DFT results

formula  space group  theory  bulk modulus B [GPa]
Ba2AgAs  R-3m, rhombohedral  DFT (LDA)  27